{"formula": "hexagonal Mn2P", "xc": "r²SCAN", "unit cell volume [Å³]": 112.0, "number of atoms in the cell": 9}